DFT results

Fe3Ir3Si2 (R3m), 193Ir Mössbauer spectrum; r²SCAN; average isomer shift relative to Ir metal -0.33 mm/s
ScIr3 (I4/mmm), 193Ir Mössbauer spectrum; r²SCAN; average isomer shift relative to Ir metal 0.61 mm/s
Sc11Ir4 (Fm-3m), 193Ir Mössbauer parameters; r²SCAN; average isomer shift relative to Ir metal 2.00 mm/s
YIr6Si4 (P-6m2), 193Ir Mössbauer parameters; r²SCAN; average isomer shift relative to Ir metal -0.51 mm/s
Nb6Ir7Al16 (Fm-3m), 193Ir Mössbauer parameters; r²SCAN; average isomer shift relative to Ir metal 0.75 mm/s
Y2Ir3GaSi4 (P-4m2), 193Ir Mössbauer parameters; r²SCAN; average isomer shift relative to Ir metal 0.82 mm/s
Nb2Ir9Cu (P4/mmm), 193Ir Mössbauer parameters; r²SCAN; average isomer shift relative to Ir metal 0.46 mm/s
CoRhIr2 (I-4m2), 193Ir Mössbauer spectrum; r²SCAN; average isomer shift relative to Ir metal 0.53 mm/s
Zr6Ir5Cu (Immm), 193Ir Mössbauer spectrum; r²SCAN; average isomer shift relative to Ir metal 1.57 mm/s
CrCoIr6 (P-6m2), 193Ir Mössbauer parameters; r²SCAN; average isomer shift relative to Ir metal 0.44 mm/s